Computed values

Calculations on lanthanum rhodium carbide (LaRhC2) (Amm2) with r²SCAN yield a unit cell volume (Z = 2) of 120.5 Å³ and a volume per atom of 15.06 Å³.

With r2SCAN+U, we obtain for strontium iron oxide (Sr3Fe2O5) (Immm) a unit cell volume (Z = 2) of 291.2 Å³.

Calculations on GeSSe (P21/c) with LDA yield a unit cell volume (12 atoms) of 287.8 Å³.

Calculations on scandium strontium bismuth oxide (ScSr2BiO6) (Imm2) with GGA-PBE yield a unit cell volume (Z = 2) of 288.0 Å³.

With r²SCAN, we obtain for HoCuAs2 (P4/nmm) a unit cell volume (8 atoms) of 147.0 Å³.

Calculations on Ca2VN3 (Cmc21) with r²SCAN yield a unit cell volume (Z = 4) of 361.0 Å³.

Calculations on sodium copper oxide (NaCuO4) (Amm2) with GGA-PBEsol yield a unit cell volume of 132.8 Å³ and a number of formula units Z of 2.

Calculations on tantalum nitride (TaN) (P6_3/mmc) with CHGNet 0.3.0 (machine-learned potential) yield a unit cell volume (Z = 2) of 42.92 Å³.

With GGA-PBEsol, we obtain for chalcopyrite AgAlS2 a unit cell volume (Z = 4) of 330.9 Å³.

Calculations on silver selenide (Ag4Se3) (R-3m) with GGA-PBEsol yield a unit cell volume (hexagonal axes) of 421.1 Å³ and a number of atoms in the cell of 21.

Calculations on NiHg intermetallic (Pm-3m) with SCAN yield a unit cell volume (Z = 1) of 29.80 Å³.

Calculations on TaMo intermetallic (Cmmm) with r²SCAN yield a unit cell volume of 66.73 Å³ and a number of formula units Z of 2.

Calculations on TlNiInI6 (P21/c) with r2SCAN+U yield a unit cell volume of 3326 Å³ and a number of formula units Z of 8.

With PBE+U, we obtain for cesium copper iron fluoride (CsCuFeF6) (C2/c) a unit cell volume of 592.9 Å³ and a number of formula units Z of 4.

With r2SCANh, we obtain for bismuth scandium iridium oxide (BiSc17Ir6O36) (P1) a unit cell volume of 709.8 Å³ and a number of atoms in the cell of 60.

With r2SCAN+D3, we obtain for Pb4V2O4(Se2O5)(SeO3)4 (Fdd2) a unit cell volume of 3923 Å³, a number of formula units Z of 8 and a volume per atom of 14.86 Å³.

With GGA-PBEsol, we obtain for tantalum tungsten silicide (Ta2WSi6) (C222) a unit cell volume of 252.4 Å³, a number of formula units Z of 2 and a volume per atom of 14.02 Å³.

Calculations on IrTe2I (Iba2) with r2SCAN+rVV10 yield a unit cell volume (32 atoms) of 906.2 Å³.

With r2SCAN+D3(BJ)-ATM, we obtain for C16H6F4N2O2 (P2_1/c) a unit cell volume of 606.5 Å³ and a number of atoms in the cell of 60.

With r2SCAN+U+rVV10, we obtain for vanadium bromide (VBr2) (P-3m1) a unit cell volume (3 atoms) of 76.74 Å³.

Calculations on TiO2(B) (C2/m) with HSE yield a unit cell volume of 282.5 Å³ and a number of atoms in the cell of 24.

Calculations on BaMgPH (P3m1) with GGA-PBEsol yield a unit cell volume of 81.03 Å³, a number of formula units Z of 1 and a volume per atom of 20.26 Å³.

Calculations on Sc3SnB (Pm-3m) with r2SCAN+rVV10 yield a unit cell volume (Z = 1) of 99.55 Å³.

With r²SCAN, we obtain for Mg4AlB10 (P6/mmm) a unit cell volume of 139.3 Å³ and a number of formula units Z of 1.

Calculations on Hf2Ti3BN4 (C2/m) with r²SCAN yield a unit cell volume (20 atoms) of 216.0 Å³.

Calculations on Ni(SH)2 (R-3) with r²SCAN yield a unit cell volume (hexagonal axes) of 686.7 Å³, a number of atoms in the cell of 45 and a volume per atom of 15.26 Å³.

With GGA-PBEsol, we obtain for CsKGeF6 (C2) a unit cell volume of 376.4 Å³ and a number of formula units Z of 2.

With GGA-PBE, we obtain for zirconium titanium niobium nitride (Zr2TiNbN4) (C2/m) a unit cell volume (Z = 2) of 178.3 Å³ and a volume per atom of 11.14 Å³.

With r²SCAN, we obtain for manganese zinc silicide (Mn2ZnSi3) (Amm2) a unit cell volume of 137.6 Å³ and a number of atoms in the cell of 12.

Calculations on lithium calcium titanium oxide (Li2CaTiO4) (I-42m) with r2SCAN+U yield a unit cell volume of 177.9 Å³ and a number of formula units Z of 2.

Calculations on CsNBr (P-3m1) with r2SCAN+rVV10 yield a unit cell volume of 234.6 Å³ and a number of atoms in the cell of 6.

Calculations on Si2N2O (Cmc2_1) with MACE-MPA-0 (machine-learned potential) yield a unit cell volume of 243.9 Å³ and a number of atoms in the cell of 20.